DFT results

With PET-OMat-S (machine-learned potential), we obtain for Zr$_8$Co$_2$CuNi [P422, No. 89] a unit cell volume of 222.7 Å³, a number of formula units Z of 1 and a volume per atom of 18.56 Å³.

With GGA-PBE, we obtain for SnGeSeTe [R3m, No. 160] a unit cell volume (hexagonal axes) of 340.0 Å³ and a number of formula units Z of 3.

Calculations on BST 50/50 (BaSrTi$_2$O$_6$) [Imm2, No. 44] with GGA-PBEsol yield a volume of the unit cell of 246.3 Å³ and a number of atoms in the cell of 20.

With GGA-PBE, we obtain for CoPt5GeSi5 [Pm] a unit cell volume (Z = 1) of 173.5 Å³.

Calculations on AlB2P2As [I-4m2] with DFT-LDA yield a cell volume (12 atoms) of 175.5 Å³.

Calculations on In2S3 [C2/m] with rVV10 yield a volume of the unit cell of 555.3 Å³ and a number of atoms in the cell of 20.

With r²SCAN, we obtain for Zr$_2$Nb$_2$FeCo [P42$_1$2, No. 90] a unit cell volume (Z = 2) of 200.7 Å³ and a volume per atom of 16.73 Å³.

Calculations on orthorhombic FrAgCl2 [Cmcm] with r2SCAN+rVV10 yield a unit cell volume of 478.4 Å³ and a number of atoms in the cell of 16.

With GGA-PBEsol, we obtain for BaSrIrO$_4$ [I4mm, No. 107] a conventional cell volume (14 atoms) of 202.3 Å³.

Calculations on elemental silicon (Si) [C2/m, No. 12] with GGA-PBEsol yield a unit cell volume of 333.3 Å³ and a number of atoms in the cell of 16.

Calculations on lanthanum orthoniobate (LaNbO$_4$) [Cmmm, No. 65] with SevenNet-l3i5 (machine-learned potential) yield a unit cell volume (12 atoms) of 182.5 Å³ and a volume per atom of 15.21 Å³.

With Stillinger-Weber (force field), we obtain for Hg$_3$S$_2$Se [Cm, No. 8] a volume of the conventional unit cell of 625.8 Å³ and a number of formula units Z of 4.

Calculations on CsNaF$_3$ [Pm$\bar{3}$m, No. 221] with GGA-PBE (remark: doubtful) yield a volume of the conventional unit cell of 95.81 Å³, a number of atoms in the cell of 5 and a volume per atom of 19.16 Å³.

With HSE, we obtain for wollastonite (monocalcium silicate) [P$\bar{1}$, No. 2] a unit cell volume (Z = 6) of 399.9 Å³.

Calculations on LiNi$_3$O$_4$ [I4$_1$32, No. 214] with r2SCAN+U yield a volume of the unit cell (64 atoms) of 563.2 Å³.

Calculations on WRuIr$_2$ [Pmm2, No. 25] with GGA-PBEsol yield a unit-cell volume (4 atoms) of 56.81 Å³.

Calculations on V$_2$MoGe [P4$_2$/mmc, No. 131] with r²SCAN yield a conventional cell volume (Z = 2) of 111.1 Å³.

Calculations on Sc$_2$ZnAg [Fm$\bar{3}$m, No. 225] with LAK yield a cell volume of 324.2 Å³ and a number of formula units Z of 4.

With r²SCAN, we obtain for ScHfCo$_2$ [Fm$\bar{3}$m, No. 225] a cell volume (Z = 4) of 249.6 Å³ and a volume per atom of 15.60 Å³.

Calculations on beta-cristobalite aluminium orthophosphate [F$\bar{4}$3m, No. 216] with B1WC yield a unit cell volume (24 atoms) of 416.6 Å³ and a volume per atom of 17.36 Å³.

With DFT-LDA, we obtain for W$_2$Ru$_5$Co [Amm2, No. 38] a conventional cell volume (Z = 2) of 212.5 Å³.

Calculations on SnGe4C [P3m1] with GGA-PBEsol yield a cell volume V (Z = 1) of 125.5 Å³.

Calculations on V$_6$IrCo [I4/mmm, No. 139] with GGA-PBEsol yield a unit cell volume of 202.5 Å³ and a number of atoms in the cell of 16.

With GGA-PBEsol, we obtain for SbS$_2$F [P4$_2$/mmc, No. 131] a volume of the conventional unit cell of 221.3 Å³ and a number of formula units Z of 2.

With PET-OMAD-S (machine-learned potential), we obtain for TaNbW$_2$ [P2/m, No. 10] a unit cell volume of 66.09 Å³ and a number of formula units Z of 1.

With r²SCAN, we obtain for SrNiIn6 [P4/mmm] a cell volume of 199.2 Å³ and a number of formula units Z of 1.

Calculations on LiMg4RhF12 [P21212] with r²SCAN yield a unit-cell volume of 394.2 Å³ and a number of formula units Z of 2.

With HSE03, we obtain for V3Co [Pm-3n] a unit cell volume (8 atoms) of 96.83 Å³.

With r²SCAN, we obtain for HfCr$_4$Al$_3$ [P4/mmm, No. 123] a unit cell volume (8 atoms) of 119.1 Å³.

With SevenNet-0 (machine-learned potential), we obtain for Ta2NbVN4 [P-6m2] a unit cell volume of 85.17 Å³ and a number of formula units Z of 1.

Calculations on Ga$_2$AlO$_4$ [C2/m, No. 12] with r²SCAN yield a conventional cell volume (28 atoms) of 342.4 Å³.

Calculations on Cu$_4$ScAl$_3$(SO$_4$)$_8$ [C2/m, No. 12] with r2SCANh yield a unit cell volume of 1241 Å³ and a number of atoms in the cell of 96.